DFT results

tetragonal AuNi [P4/nmm]
functional: DFT (LDA)
net magnetic moment: 0.46 μB per formula unit

tetragonal GaCoFe [I4mm]
functional: DFT-r2SCAN
net magnetic moment: 0.00 μB per formula unit

VMoBC [Cmcm]
functional: DFT-PBE
net magnetic moment: 0.00 μB per formula unit

monoclinic TlMnSe2O8 [C2/m]
functional: DFT-r2SCAN
net magnetic moment: 0.00 μB per formula unit

tetragonal EuSi2 [I4/mmm]
functional: DFT-HSE06
remark: another spin order may be lower
net magnetic moment: 6.95 μB per formula unit

rhombohedral Ni3Co4Fe [R3m]
functional: DFT-r2SCAN
remark: another spin order may be lower
net magnetic moment: 12.26 μB per formula unit

tetragonal Ta3Ba2CsO10 [P4/mmm]
functional: DFT-r2SCAN
net magnetic moment: 0.00 μB per formula unit

orthorhombic Mg2TeO5 [Cmcm]
functional: DFT-HSE06
net magnetic moment: 0.00 μB per formula unit

monoclinic Sn2Ti5 [C2/m]
functional: DFT-PBEsol
net magnetic moment: 0.00 μB per formula unit

tetragonal Ga5IrU [P4/mmm]
functional: DFT-HSE06
net magnetic moment: 0.00 μB per formula unit

monoclinic AlCuOSe [P21/c]
functional: DFT-r2SCAN
net magnetic moment: 0.00 μB per formula unit

triclinic MgCo4P8O28 [P1]
functional: r2SCAN+U
net magnetic moment: 0.00 μB per formula unit